HSE06 run on TiBr2Cl in Amm2 finished: maximum magnitude of the atomic-sphere moment μ(Ti) = 0.74 μ_B
HSE06 run on AlVSbO6 in P42nm finished: maximum magnitude of the atomic-sphere moment μ(V) = 0.82 μ_B
HSE06 run on C4H6Mn2O6 in P21/c finished: maximum magnitude of the atomic-sphere moment μ(Mn) = 4.26 μ_B
HSE06 run on Cs2CdU3O12 in R-3m finished: maximum magnitude of the atomic-sphere moment μ(O) = 0.17 μ_B
HSE06 run on Mg6MnCrO8 in P4/mmm finished: maximum magnitude of the atomic-sphere moment μ(Mn) = 4.21 μ_B, maximum magnitude of the atomic-sphere moment μ(Cr) = 3.17 μ_B
HSE06 run on KMnScF6 in P-31c finished: maximum magnitude of the atomic-sphere moment μ(Mn) = 4.29 μ_B